Computed values

According to r2SCAN meta-GGA, Cd2ZnBe2SSe4 (space group Cm, No. 8) (Cm order with 67% unlike pairs) has a relative energy taking the Cm atomic ordering with 42% unlike-species pairs as zero of -5.482 meV per atom.